compound, symmetry, theory, remark, result
Al3Cu, No. 123, PBEsol, -, cell volume (4 atoms) 59.01 Å³
CaSrGe, No. 216, PBEsol, -, unit cell volume 397.0 Å³; number of formula units Z 4
UNI, P4/nmm, r2SCAN+D3(BJ), -, unit cell volume 144.4 Å³; number of formula units Z 2
NbTa4C5, No. 187, PET-MAD-S 1.6 (machine-learned potential), -, unit cell volume 116.0 Å³; number of atoms in the cell 10
CuAu-ordered GaInSb2, No. 115, r2SCAN+D4, -, unit cell volume (4 atoms) 126.3 Å³; volume per atom 31.57 Å³
Fe4CSi3, No. 146, LDA, -, "cell volume (hexagonal axes, 24 atoms) 237.7 Å³"
Nb8Ti5, No. 87, PBE, -, unit cell volume 461.0 Å³; number of formula units Z 2
Si3C2Ge, No. 156, rev-vdW-DF2, -, unit cell volume 166.9 Å³; number of formula units Z 2; volume per atom 13.91 Å³
Au2Pd6V, No. 12, HSE06, doubtful, unit-cell volume (18 atoms) 279.0 Å³; volume per atom 15.50 Å³
InCu2BSe4, No. 40, PBEsol, -, unit cell volume (Z = 4) 646.9 Å³
Li2Ba2ThS5, C2/m, r2SCAN, -, conventional cell volume (20 atoms) 502.9 Å³
ZnTe (zinc telluride), No. 194, PBEsol, -, volume of the unit cell 91.60 Å³; number of atoms in the cell 4
Yb2H2BrCl, No. 99, HSE06, -, unit cell volume 115.5 Å³; number of atoms in the cell 6; volume per atom 19.25 Å³
AlCuCa, No. 62, PBEsol, -, unit-cell volume 231.1 Å³; number of atoms in the cell 12; volume per atom 19.26 Å³
Mo4STe7, P3m1, BEEF-vdW, -, unit-cell volume (12 atoms) 310.0 Å³
Ag3AuNi2, No. 123, OFR2, -, cell volume V 87.88 Å³; number of atoms in the cell 6
Cd4TeSSe2, No. 156, PET-MAD-S 1.6 (machine-learned potential), -, volume of the unit cell 470.3 Å³; number of atoms in the cell 16
FeSb2O4, P42/mbc, vdW-DF2, -, cell volume V (28 atoms) 484.1 Å³
Zr5HfN3, No. 65, r2SCAN+rVV10, -, unit cell volume 572.4 Å³; number of atoms in the cell 36
Gd3Ga5O12 (GGG), No. 230, r2SCAN, -, unit cell volume 1896 Å³; number of formula units Z 8; volume per atom 11.85 Å³
SnSiO4, P321, PBEsol, -, unit-cell volume 236.1 Å³; number of formula units Z 2
RuCo3Sr4O12, No. 58, r2SCAN+U, -, unit cell volume (Z = 2) 473.6 Å³
Ni2Fe3Mn3Zr4, No. 166, r2SCAN, -, unit cell volume (hexagonal axes) 552.6 Å³; number of atoms in the cell 36; volume per atom 15.35 Å³
beta-lutetium disilicate, -, mBEEF, -, volume of the conventional unit cell 277.1 Å³; number of formula units Z 2
K2Fr4I5Cl, No. 164, HSE06, -, unit-cell volume 644.7 Å³; number of formula units Z 1; volume per atom 53.72 Å³
B2 FeCo, Pm-3m, PBEsol, -, cell volume (Z = 1) 21.93 Å³
GaAg2EuGe, No. 107, PBEsol, -, cell volume 200.0 Å³; number of formula units Z 2; volume per atom 20.00 Å³
Sr(NO3)2 (strontium dinitrate), No. 14, r2SCAN+rVV10, -, unit-cell volume 475.2 Å³; number of formula units Z 4; volume per atom 13.20 Å³
Zr3SSe5, Cm, PET-OMAD-S+D3(BJ) (machine-learned potential), -, volume of the unit cell (18 atoms) 401.2 Å³
MoSnS4, No. 8, rVV10, -, cell volume V (12 atoms) 249.3 Å³
cubic titanium monocarbide, -, PBE, -, cell volume V (Z = 4) 81.36 Å³; volume per atom 10.17 Å³
Nb2Fe2O7, No. 44, r2SCAN+U, -, unit cell volume (Z = 2) 288.0 Å³